[r²SCAN] triclinic ordered Hf0.25Zr0.75O2 (#1), -0.75% (001) biaxial strain: directional harmonic mean hole mass ⟨1/mh*⟩⁻¹ = 1.987 m_e, strain energy = 1.896 meV per atom, mean biaxial stress (tension positive) = -3.256 GPa
[r²SCAN] tetragonal Co1 Fe1 Hf2 (#123): density of states at the Fermi energy = 0.42 per eV per atom
[r²SCAN] rhombohedral Cu3 Pd13 S7 (#160): avg. Bader vol. (Cu) = 11.8 Å^3, avg. Bader vol. (Pd) = 15.8 Å^3, avg. Bader vol. (S) = 16.2 Å^3
[GGA-PBE] orthorhombic gadolinium scandate: enthalpy of formation = -3.50 eV per atom
[r²SCAN] La2NiZn3Ga4 (P-4m2): wavelength of the dip in reflectivity = 390 nm, reflectivity at the bottom of the spectral dip = 48 %
[r²SCAN+rVV10] monoclinic As1 Ba1 Se2 (#5) (remark: has imaginary modes; without LO-TO splitting): top zone-centre optical mode = 256 cm⁻¹
[rVV10] triclinic C10H8Br2F2N2Pd (#2): calculated band-gap energy = 2.33 eV
[HSE] monoclinic Ga1 O5 Sr1 Tc1 (#15): calculated band-gap energy = 1.26 eV
[r²SCAN with HSE06 band edges] triclinic Al17 N3 O21 (#1), fluorine dopant on an oxygen site, 1a site (0.84, 0.58, 0.82), most favorable growth conditions for the defect: defect formation energy with EF halfway between the VBM and CBM = -0.07 eV
[r²SCAN+D3(BJ)] Li4CuPBrCl (Imm2): electron band mass = 0.53 m_e
[rVV10] trigonal ordered GeS0.4Se1.2Te0.4 (#156): D_calc = 5.293 g/cm^3, average nearest-neighbor distance = 2.654 angstrom, length of lattice vector a = 3.642 angstrom, c-axis length = 31.58 angstrom, mean first-shell distance at the Ge site = 2.646 angstrom
[r²SCAN] monoclinic Cr3 Li2 N6 Pa1 (#12): ρ × λ (worst axis) = 111 ×10⁻¹⁶ Ω m², charge-current spin polarization Pj = 57 %
[HSE] CdAlSbS (R3m), Si on Al's site: (0/+1) charge transition level above the VBM = 1.02 eV, (0/+1) charge transition level below the CBM = 0.02 eV
[HSE] silicon, defect pair of substitutional carbon and substitutional nitrogen: (-1/0) charge transition level above the VBM = 0.57 eV, (-1/0) charge transition level below the CBM = 0.57 eV
[r²SCAN] rhombohedral Al2 Cu1 Sc4 Zn1 (#166): Zn quadrupolar coupling constant CQ (absolute value) = 1.43 MHz, highest Zn NQR frequency = 0.428 MHz, Vzz(Al) = -0.01 ×10²¹ V/m²
[HSE] Ba3WO5Cl2 (Cmcm): calculated minimum direct band gap = 5.14 eV, calculated Eg^SOC = 5.12 eV, calculated min. direct gap (incl. SOC) = 5.12 eV